DFT results

| Crystal | Space group | System | Functional | Remark | Result | experimental value |
|---|---|---|---|---|---|---|
| CsS2Sc | No. 194 | - | DFT (PBEsol) | - | mean electron mass 0.52 electron masses | - |
| PdCu2Ga2 | C2/m | - | r2SCAN meta-GGA | - | resistivity times mean free path along worst axis 13.3 ×10⁻¹⁶ Ω m² | - |
| Sr3Mg3Ga8 | Immm | - | r2SCAN meta-GGA | - | unscreened plasma energy of free electrons 3.82 eV; least unscreened plasma energy over polarisations 2.85 eV; lowest plasmon 12.60 eV; sunlight absorbed by an opaque piece 39 %; daylight through a 10 nm film 15 %; width of hyperbolic range 0.00 eV | - |
| ordered Ga0.8Al0.2P | No. 119 | 3 GPa | DFT (PBEsol) | - | onset of strong absorption (10 per μm) 2.832 eV; reflectance at 589 nm 32.88 %; refractive index at 589 nm 3.688; extinction coefficient at 589 nm 0.029; extinction coefficient at 193 nm 2.901 | - |
| ordered CuAlSe1.5S0.5 | No. 5 | - | r2SCAN meta-GGA | signs depend on the cell's orientation | Pockels coefficient (r22) -0.27 pm/V | - |
| Li3Tl3CdCl8 | R-3m | - | HSE06 hybrid DFT | - | calculated least direct gap 3.56 eV; calculated band gap with spin-orbit coupling 2.79 eV; calculated least direct gap with spin-orbit coupling 3.39 eV | - |
| C10H12Br2O2 | No. 2 | - | HSE06 hybrid DFT | - | calculated band gap 3.3 eV | - |
| L21 Co2GaNb | - | (110) surface plane, Co2GaNb termination above Co2GaNb | r2SCAN meta-GGA | - | outer atoms move out from slab middle (Co) -0.12 Å; outer atoms move out from slab middle (Nb) 0.00 Å; outer atoms move out from slab middle (Ga) 0.06 Å | - |
| SiO2 (silica) | No. 155 | 5 GPa | HSE06 hybrid DFT | - | calculated band gap 7.5 eV | SiO2 (phase not stated) at ambient pressure: band gap = 9.0 eV (300 K) |
| Mg5O6Zn | No. 12 | Li_Mg, 4g (0, 0.33, 0) | r2SCAN with HSE06 band edges | further charges may be stable | unpaired electrons (charge 0) 1; unpaired electrons (charge -1) 0.00 | - |
| Ba5FO12V3 | No. 176 | - | r2SCAN meta-GGA | - | hole mass (along c) 10 m_e | - |
| Hf5Rh4Ru | No. 123 | - | r2SCAN meta-GGA | - | volume 17 Å³ per atom | - |
| CuLa2O6Zn | No. 148 | - | r2SCAN meta-GGA | - | mean Bader basin volume (La) 17.3 Å³; mean Bader basin volume (Cu) 6.9 Å³; mean Bader basin volume (Zn) 7.5 Å³; mean Bader basin volume (O) 11.4 Å³ | - |
| F12KPd3Rb4 | No. 229 | - | r2SCAN meta-GGA | - | net moment 0.0 μB per atom | - |
| N4ScTi2Zr | No. 10 | - | r2SCAN meta-GGA | - | plasma frequency 5.94 eV; rms Fermi velocity 6.24 ×10⁵ m/s; resistivity times mean free path 9.19 ×10⁻¹⁶ Ω m²; lowest plasma frequency 5.86 eV; highest plasma frequency 6.00 eV; resistivity times mean free path along best axis 8.98 ×10⁻¹⁶ Ω m² | - |
| Mg2N3P | No. 36 | - | r2SCAN meta-GGA | - | specific heat at 300 K 0.786 J/(g K) | - |